Fe₂BeAs₂ (#11), double counting: fixed, bands: r2scan, kelvin: 600
functional: r2SCAN+DMFT at 600 K with a fixed double counting
sensitivity of the electrical resistivity to a factor-of-ten decrease in the assumed scattering rate: 1 %
paramagnetic PF (DMFT, 600 K): 0.2 μW/(cm K²)
electronic thermal conductivity κ_e in the paramagnetic state at 600 K from DMFT: 4.6 W/(m·K)

MnPtZn₂ (#225), double counting: following, bands: r2scan, kelvin: 600
functional: r2SCAN+DMFT at 600 K
sensitivity of the electrical resistivity to a factor-of-ten decrease in the assumed scattering rate: 9 %
paramagnetic PF (DMFT, 600 K): 1.3 μW/(cm K²)
electronic thermal conductivity κ_e in the paramagnetic state at 600 K from DMFT: 15.8 W/(m·K)